formula, space group, theory, result
CaCu3Ge4O12, Im-3, r2SCAN meta-GGA, C11 429 GPa; C12 137 GPa; C44 136 GPa
CdZnTe2 (112) [zincblende (110)] on a hexagonal MoTe2 (0001) substrate, -, r2SCAN+rVV10, interfacial work of separation 0.215 J/m²; shortest interatomic distance across the interface 3.79 Å; interface dipole 0.00788 eV